Compound	Space group	Functional	Result
HfTi₂NiRh₂Al₃	Amm2	DFT-r2SCAN	mean Bader basin volume (Hf) 13.5 Å³; mean Bader basin volume (Ti) 10.4 Å³; mean Bader basin volume (Ni) 24.1 Å³; mean Bader basin volume (Rh) 25.2 Å³; mean Bader basin volume (Al) 9.4 Å³
GdPSe₃S	P1̄	r2SCAN+rVV10	mean Bader basin volume (Gd) 17.4 Å³; mean Bader basin volume (P) 13.5 Å³; mean Bader basin volume (Se) 32.4 Å³; mean Bader basin volume (S) 28.3 Å³
Sr₂Ru₂GeN	Immm	DFT-r2SCAN	mean Bader basin volume (Sr) 19.5 Å³; mean Bader basin volume (Ru) 25.2 Å³; mean Bader basin volume (Ge) 23.4 Å³; mean Bader basin volume (N) 13.3 Å³
ZrAl₂B₆	P6/mmm	DFT-r2SCAN	mean Bader basin volume (Zr) 11.4 Å³; mean Bader basin volume (Al) 4.7 Å³; mean Bader basin volume (B) 10.3 Å³
Ca₂Bi₃	Pnna	r2SCAN+rVV10	mean Bader basin volume (Ca) 16.0 Å³; mean Bader basin volume (Bi) 42.4 Å³
Sc8Sb	I4/mmm	DFT-r2SCAN	mean Bader basin volume (Sc) 20.7 Å³; mean Bader basin volume (Sb) 40.0 Å³
Fe₃Al₂	Fdd2	DFT-r2SCAN	mean Bader basin volume (Fe) 15.4 Å³; mean Bader basin volume (Al) 8.5 Å³
YVO₄	Cmcm	DFT-r2SCAN	mean Bader basin volume (Y) 12.8 Å³; mean Bader basin volume (V) 7.6 Å³; mean Bader basin volume (O) 17.1 Å³